Q: What does MACE-MPA-0 (machine-learned potential) give for HfNiGe (P4/nmm)?
A: The cell volume per atom is 15.8 Å3/atom.

Task: estimate the PBEsol result for ordered Ca0.5Ba0.5InCl3 (R3).
Answer: cell volume per atom 32.5 Å3/atom